## ordered Sn0.5Ge0.5Se0.125Te0.875 (P1), neutral tin-on-tellurium antisite defect (site 6 of 7), periodic cell with 32 atoms
r2SCAN results
mean outward shift of the defect site's first shell of neighbours: -0.163 Å
largest shift of a host atom: 0.542 Å

## Hf2Ga2Al (Fdd2), neutral Al-on-Hf antisite, 30-atom cell
r2SCAN results
mean outward shift of the defect site's first shell of neighbours: -0.004 Å
largest shift of a host atom: 0.105 Å

## Sc5In3N8 (Fmm2), neutral N vacancy (site 2 of 4), 32-atom cell
r2SCAN results
mean outward shift of the defect site's first shell of neighbours: 0.037 Å
largest shift of a host atom: 0.129 Å

## CrFe5Ni6 (C2/m), neutral nickel-on-iron antisite defect (next to 4 Fe and 8 Ni), periodic cell with 24 atoms
r2SCAN results
mean outward shift of the defect site's first shell of neighbours: -0.021 Å
largest shift of a host atom: 0.035 Å